Crystal  Space group  Method  Cell volume V (Z = 4) [Å³]
cubic Cs<sub>2</sub>I<sub>6</sub>Th  Fm-3m  HSE06  1857